KAsO2 (R-3m) | MACE-MPA-0 (machine-learned potential) | volume of the unit cell (hexagonal axes, 12 atoms) 176.4 Å³ | volume per atom 14.70 Å³